[r²SCAN] π-ErBO3, at T = 600 K: percentage ratio of third-order to harmonic forces under classical thermal sampling = 16, 4ph percentage of the scattering rate of heat-carrying modes = 11, tunnelling contribution as a percentage of thermal conductivity = 21
[r²SCAN] WYN3 in C2/c, at T = 600 K: percentage ratio of third-order to harmonic forces under classical thermal sampling = 18, 4ph percentage of the scattering rate of heat-carrying modes = 9, tunnelling contribution as a percentage of thermal conductivity = 14
[r2SCAN+U] VTaMg2O6 in R3, at T = 600 K: percentage ratio of third-order to harmonic forces under classical thermal sampling = 23, 4ph percentage of the scattering rate of heat-carrying modes = 7, tunnelling contribution as a percentage of thermal conductivity = 24
[r²SCAN] C11b MoSi2, at T = 300 K: percentage ratio of third-order to harmonic forces under classical thermal sampling = 11, 4ph percentage of the scattering rate of heat-carrying modes = 7, tunnelling contribution as a percentage of thermal conductivity = 0.00